Calculated properties

Crystal & Theory & Remark & Result \\
\hline
amorphous C7H37Si56 (2.215 g/cc) & r2SCAN+rVV10 & a learned potential made the glass & Young's modulus of elasticity 89.6 GPa; average coordination number Z 4.03; average bond distance 2.291 Å; E_form 0.154 eV per atom; scalar pressure 7.2 GPa \\
amorphous Si47C24H20N9 at 2.369 g/cm³ & r2SCAN+rVV10 & a learned potential made the glass & Young's modulus of elasticity 150.332 GPa; average bond distance 1.975 Å; E_form -0.024 eV per atom; scalar pressure -3.489 GPa \\
amorphous C5H34Si61 (2.059 g/cc) & r2SCAN+rVV10 & a learned potential made the glass & Young's modulus of elasticity 81.038 GPa; average coordination number Z 3.982; average bond distance 2.329 Å; E_form 0.140 eV per atom; scalar pressure 2.874 GPa \\